Calculated properties

[DFT-r2SCAN] BaTl4 [C2/m]: volume of the unit cell (20 atoms) = 646.8 Å³